tetragonal Ba₆Bi₃N₂ (space group I4/mmm, tetragonal)
functional: DFT (PBEsol)
unit cell volume: 789.9 Å³
number of atoms in the cell: 22

hexagonal WMoS₂Se₂ (space group P6̄m2, hexagonal)
functional: PBE+D3(BJ)
unit cell volume: 111.1 Å³
number of atoms in the cell: 6

trigonal Sc₄Ta₂C₅ (space group P3̄m1, trigonal)
functional: r2SCAN meta-GGA
conventional cell volume (Z = 1): 145.0 Å³

Hf4ZrS5Se5 (space group P3m1)
functional: SevenNet-0+D3(BJ) (machine-learned potential)
cell volume: 340.1 Å³
number of formula units Z: 1

tetragonal MgCd₂Sn (space group P4/mmm, tetragonal)
functional: DFT (PBEsol)
cell volume: 88.38 Å³
number of formula units Z: 1

MgGa(HPO4)(PO4)·2H2O (space group P21)
functional: r2SCAN+rVV10
cell volume (Z = 2): 367.5 Å³

cubic Na₃TlI₄ (space group Pm3̄m, cubic)
functional: r2SCAN+rVV10
unit cell volume (Z = 1): 287.9 Å³

Ti2V5Ga (space group Fm-3m)
functional: r2SCAN meta-GGA
volume of the unit cell (Z = 16): 1897 Å³

Zn2Sc3AlO8 (space group R-3m)
functional: DFT (PBEsol)
volume of the conventional unit cell (hexagonal axes, 42 atoms): 471.5 Å³

orthorhombic K₃PdP₂I (space group Cmcm, orthorhombic)
functional: r2SCAN+rVV10
unit-cell volume (28 atoms): 835.8 Å³
volume per atom: 29.85 Å³

orthorhombic In₂SbAs (space group Pmm2, orthorhombic)
functional: DFT (PBE)
volume of the conventional unit cell: 391.9 Å³
number of formula units Z: 3
volume per atom: 32.66 Å³

LaTlS2 (space group R-3m)
functional: r2SCAN meta-GGA
unit-cell volume (hexagonal axes): 352.3 Å³
number of formula units Z: 3

monoclinic KAlTe₂ (space group C2/c, monoclinic)
functional: r2SCAN+rVV10
unit cell volume (64 atoms): 2248 Å³

orthorhombic UNb₂O₇ (space group Cmcm, orthorhombic)
functional: r2SCAN meta-GGA
unit cell volume: 519.2 Å³
number of atoms in the cell: 40

ZnHg3Se4 (space group R3m)
functional: DFT (PBEsol)
unit-cell volume (hexagonal axes, 24 atoms): 651.7 Å³
volume per atom: 27.15 Å³

Cd2TeSe (space group P-4m2)
functional: DFT (PBE)
unit cell volume (4 atoms): 132.2 Å³

KHC2O4 (space group P21/c)
functional: r2SCAN+rVV10
volume of the unit cell: 385.0 Å³
number of formula units Z: 4
volume per atom: 12.03 Å³

rhombohedral SrTiO₃ (space group R3m, rhombohedral)
functional: rigid-ion Morse (force field)
remark: doubtful
unit-cell volume (hexagonal axes): 181.1 Å³
number of formula units Z: 3

rhombohedral Cs₃MoO₃F₃ (space group R3, rhombohedral)
functional: PET-MAD-S 1.6+D3(BJ) (machine-learned potential)
unit cell volume (hexagonal axes, Z = 3): 637.4 Å³
volume per atom: 21.25 Å³

monoclinic Ni₂AgCu₃ (space group Pm, monoclinic)
functional: DFT (PBEsol)
unit cell volume: 71.41 Å³
number of atoms in the cell: 6
volume per atom: 11.90 Å³

cubic TaW (space group Pm3̄m, cubic)
functional: DFT (PBE)
volume of the conventional unit cell (2 atoms): 34.11 Å³

triclinic KSrMg₂CoFe₇O₁₆ (space group P1, triclinic)
functional: HSE06 hybrid DFT
cell volume (28 atoms): 346.6 Å³
volume per atom: 12.38 Å³

hexagonal Ti₂S (space group P6₃/mmc, hexagonal)
functional: DFT (PBEsol)
cell volume V (6 atoms): 93.14 Å³
volume per atom: 15.52 Å³

PtPd2Ge4 (space group R-3m)
functional: DFT (PBEsol)
conventional cell volume (hexagonal axes): 362.3 Å³
number of atoms in the cell: 21
volume per atom: 17.25 Å³

monoclinic Na₄FeO₃ (space group P2₁/c, monoclinic)
functional: r2SCAN+U
volume of the conventional unit cell: 933.8 Å³
number of atoms in the cell: 64

orthorhombic Co₃Ni₃Cu₁₀ (space group Cmmm, orthorhombic)
functional: r2SCAN meta-GGA
volume of the conventional unit cell (Z = 2): 361.6 Å³
volume per atom: 11.30 Å³

hexagonal RhPtZn₃Sn₂ (space group P6₃/mmc, hexagonal)
functional: r2SCAN meta-GGA
volume of the unit cell (14 atoms): 248.6 Å³

monoclinic CsAlSiO₄ (space group C2, monoclinic)
functional: DFT-LDA
cell volume: 428.8 Å³
number of atoms in the cell: 28
volume per atom: 15.31 Å³

1T-HfS₂ (space group P3̄m1, trigonal)
functional: rev-vdW-DF2
cell volume V: 65.84 Å³
number of atoms in the cell: 3

Zr7TiN4 (space group Imm2)
functional: PET-OMat-S (machine-learned potential)
unit cell volume: 377.4 Å³
number of atoms in the cell: 24
volume per atom: 15.73 Å³

orthorhombic Sc₄ZrN₅ (space group Cmmm, orthorhombic)
functional: r2SCAN meta-GGA
unit-cell volume (40 atoms): 459.2 Å³

monoclinic KNaH₂S₂ (space group Pm, monoclinic)
functional: r2SCAN meta-GGA
unit-cell volume: 122.8 Å³
number of formula units Z: 1